cupric chromate (space group Cmcm)
functional: r²SCAN
unit cell volume (24 atoms): 278.9 Å³

BiSc₂SbO₈ (space group Cmmm)
functional: r2SCAN+rVV10
unit cell volume (24 atoms): 296.9 Å³

Hf4S5TeSe2 (space group Cm)
functional: PET-OMat-S (machine-learned potential)
unit cell volume: 603.7 Å³
number of formula units Z: 2

SnZrO₄ (space group I4₁/amd)
functional: rigid-ion Morse (force field)
unit cell volume: 323.2 Å³
number of atoms in the cell: 24